DFT results

compound, symmetry, case, functional, remark, result
B9 Rb4 S9, "P-1, no. 2", -, r2SCAN + spin-orbit coupling, -, spin-splitting energy ΔE (VB) 0.00 meV; valence-band spin-splitting constant 0.00 eV Å; CB spin splitting 0.00 meV; k-linear conduction-band spin-splitting coefficient 0.00 eV Å
Ca1 Cu3 O12 Pt4 (301), "Im-3, no. 204", -, r2SCAN, may be polar, surface energy 1.48 J m-2
Mg1 Rh4 Sn1 Zn2, "R-3m, no. 166", -, r2SCAN, -, imaginary part of the interband dielectric function at 0.5 eV 18; imaginary part of the interband dielectric function at 0.75 eV 16; imaginary part of the interband dielectric function at 1 eV 17; imaginary part of the interband dielectric function at 1.25 eV 19; imaginary part of the interband dielectric function at 1.5 eV 19; imaginary part of the interband dielectric function at 2 eV 17
3C-SiC, -, Ta atom occupying a Si lattice site, DD-RSH-CAM, further charges may be stable, trap depth Ec − Et (1+/0) 0.04 eV
Cu1 Sc5 Se8, "F-43m, no. 216", -, r2SCAN, -, static dielectric constant ε0 15.2
Al3 Ho2 Si2, "C2/m, no. 12", -, r2SCAN, -, "principal plasma energy ratio ħω_p,mid/ħω_p,max 0.93; solar absorption efficiency of a flat surface 41 %; T_vis (daylight, 200 nm thick film) 0.00 %; −Re(ε)/Im(ε) at a wavelength of 555 nm 0.00; reflectivity at 555 nm 57 %; 555 nm reflectivity contrast between light polarizations 8 points"
Ag2 Ge1 Rb2 Se4, "Fddd, no. 70", -, r2SCAN+rVV10, -, enthalpy of formation -0.74 eV/atom
Fe1 O4 Rh1 Zn1, "Imma, no. 74", 600 K, r2SCAN+U, -, phonon frequency below which 50% of the heat is carried 66 1/cm; phonon frequency below which 90% of the heat is carried 189 1/cm
Al3 In1 P4, "P-43m, no. 215", "Mg atom occupying an In lattice site, in the growth regime where the defect forms most readily", r2SCAN with HSE06 band edges, -, defect formation energy at the valence band maximum (q = +1) 2.35 eV; defect formation energy at the valence band maximum (q = 0) 1.61 eV; defect formation energy at the valence band maximum (q = -1) 1.75 eV
ScAl3 (111) on top of GeSb2Te4 (0001), -, -, r2SCAN+rVV10, -, smallest cross-interface atomic separation 2.84 Å
Bi2 O4 Pd1, "P4/ncc, no. 130", -, r2SCAN, -, mean Bi on-site force constant 204 N/m; mean Pd on-site force constant 356 N/m; mean O on-site force constant 164 N/m
Ca1 O12 S3 Ti1, "R3c, no. 161", -, r2SCAN, -, vibrational Helmholtz free energy at 50 K 94 meV atom⁻¹; vibrational Helmholtz free energy at 100 K 93 meV atom⁻¹; vibrational Helmholtz free energy at 200 K 84 meV atom⁻¹; vibrational Helmholtz free energy at 298 K 69 meV atom⁻¹; vibrational Helmholtz free energy at 600 K -7 meV atom⁻¹; vibrational Helmholtz free energy at 1000 K -160 meV atom⁻¹